Computed values

Pb3ZrTi2O9 (Pmm2, No. 25) / SevenNet-l3i5 (machine-learned potential) (remark: doubtful: it relaxed to a cell whose proportions differ from the given one's by over 8%) / volume of the conventional unit cell 217.3 Å³ / number of atoms in the cell 15
Y3Pt4Ga7 (C2/m, No. 12) / r2SCAN / cell volume (Z = 2) 509.6 Å³ / volume per atom 18.20 Å³
LiOH (Ama2, No. 40) / r2SCAN+rVV10 / volume of the unit cell 90.83 Å³ / number of atoms in the cell 12
brownmillerite (Ca2FeAlO5) / r2SCAN+U / cell volume (Z = 4) 432.4 Å³